formula	symmetry	system	method	E(+1/0) - E_VBM [eV]	E_CBM - E(+1/0) [eV]	E(0/-1) - E_VBM [eV]	E_CBM - E(0/-1) [eV]
caesium hexachlorogermanate	Fm-3m, No. 225	Cl vacancy defect	HSE	2.73	0.74	3.15	0.32